DFT results

HISS run on orthorhombic GeCu2O4 (Fddd) finished: net magnetic moment = 0.00 μB per formula unit
r2SCAN0 run on cubic CsPF6He2 (Fm-3m) finished: net magnetic moment = 0.00 μB per formula unit
r2SCAN+rVV10 run on rhombohedral Pu3ScK4Te8 (R-3m) finished: net magnetic moment = 15.00 μB per formula unit
rMS-RPBEl run on tetragonal Co4HfGe3 (I4/mmm) (remark: another spin order may be lower) finished: net magnetic moment = 2.24 μB per formula unit
RPBE run on hexagonal SnRu3YSi (P-6m2) (remark: another spin order may be lower) finished: net magnetic moment = 0.68 μB per formula unit
TPSS run on tetragonal MnMgSe2 (P-4m2) finished: net magnetic moment = 0.00 μB per formula unit
r2SCAN+U run on rhombohedral Ni2CoTi3P6O24 (R3) (remark: the magnetic order is undecided) finished: net magnetic moment = 1.00 μB per formula unit
r2SCAN run on monoclinic Na3SbO4 (P2/c) finished: net magnetic moment = 0.00 μB per formula unit
r2SCANh run on monoclinic Zn3Te2S (Cc) finished: net magnetic moment = 0.00 μB per formula unit
r2SCAN+rVV10 run on orthorhombic PtK2Te2 (Immm) finished: net magnetic moment = 0.00 μB per formula unit
LDA run on hexagonal Rh6SrAs4 (P-6m2) finished: net magnetic moment = 0.00 μB per formula unit
r2SCAN+rVV10 run on CsNaMn2As2 (P4/nmm) finished: net magnetic moment = 0.00 μB per formula unit
PBE run on monoclinic MnGd3I3 (P21/m) finished: net magnetic moment = 0.00 μB per formula unit
r2SCAN run on tetragonal NiCs2Cl5 (I4mm) (remark: another spin order may be lower) finished: net magnetic moment = 1.00 μB per formula unit
r2SCAN run on monoclinic Pu2PaNa3S6 (C2/m) finished: net magnetic moment = 12.0 μB per formula unit
r2SCAN+rVV10 run on monoclinic ZrPrCl7 (Pc) (remark: 4f moments left out) finished: net magnetic moment = 0.00 μB per formula unit